Computed values

alpha-bismuth(III) oxide, self-trapped electron by r²SCAN => energy gain upon self-trapping 0.09 eV, energy level below the conduction band minimum 0.86 eV, lattice distortion energy 0.77 eV
tetragonal tantalum oxyphosphate, T/K = 600 by r²SCAN => wavenumber below which vibrational modes carry 50% of the heat current 91 1/cm, wavenumber below which vibrational modes carry 90% of the heat current 654 1/cm
TaIr (P4/mmm), +1.5% uniaxial strain along [100] by r²SCAN => lattice parameter c 3.826 Å, density 19.43 g/cm^3, avg. NN distance rNN 2.798 Å, shortest Ta–neighbor distance in the first coordination shell 2.798 Å, longest Ta–X distance (X = first-shell neighbor) 2.915 Å, mean transverse strain ε_trans -0.405 %
Hf2ON2 (P1) by r²SCAN => atomic volume 12.5 Å³ per atom
Ba4LaCrTi4O15 (Cmmm) by r2SCAN+U shifted to the HSE06 gap => RI at 589 nm (along a) 2.37, index of refraction along b at a wavelength of 589 nm 2.38, refractive index along the c axis at 589 nm 2.34
TiAu4 (No. 71) by r²SCAN => Drude plasma energy ħΩ_p 4.33 eV, RMS Fermi velocity 5.27 ×10⁵ m/s, ρλ 15.3 ×10⁻¹⁶ Ω m², minimum plasma frequency 3.59 eV, maximum plasma energy ħω_p 4.82 eV, resistivity × MFP along the best axis 11.8 ×10⁻¹⁶ Ω m²
BeAg2Br4 (I-42m) by PET-OMAD-S (machine-learned potential) => lowest zone-center optical phonon frequency (negative if imaginary) 25.68 1/cm
Ti2VPtN (No. 123) by r²SCAN => E_f -1.21 eV atom⁻¹
Sc2MgPt4Al (P4/mmm) by r²SCAN => ρλ along the worst axis 62.9 ×10⁻¹⁶ Ω m²
CaIn2I4 (No. 12) by r2SCAN+rVV10 => computed lowest direct bandgap 2.70 eV, computed Eg^SOC 2.48 eV
Ca2Rh5B2Bi (No. 127) by r²SCAN => unscreened Drude plasma energy 2.97 eV, unscreened plasma energy (minimum over polarisation directions) 2.66 eV, energy of the lowest plasmon mode 12.33 eV, solar absorptivity of the opaque material 46 %, VLT (10 nm film) 27 %, width of the hyperbolic region 0.00 eV
Zr4W (I4/m) by HSE06 => lowest zone-center optical phonon frequency (negative if imaginary) 69.13 1/cm
In4As3P (No. 215), Ni-on-In substitution by r2SCAN+rVV10 with HSE06 band edges (remark: further charges may be stable) => unpaired electron count at charge 0 3, unpaired electron count at charge -1 2
SrGaAs (No. 156) by RPA@r2SCAN => E_f -0.80 eV atom⁻¹
BaCoP2O7 (No. 2) by r2SCAN+U => average Ba vibrational frequency ωav 97 1/cm, average Co vibrational frequency ωav 199 1/cm, average P vibrational frequency ωav 638 1/cm, average O vibrational frequency ωav 510 1/cm
VNiP (No. 62) by r²SCAN (remark: metallic, and in good metals electrons carry most of the heat) => ratio of bulk to shear moduli (K/G) 1.70, speed of longitudinal sound waves 6.95 km s⁻¹, transverse wave speed cT 3.99 km s⁻¹, average sound velocity 4.43 km s⁻¹, characteristic Debye temperature Θ 582 K, minimum lattice thermal conductivity 1.6 W/mK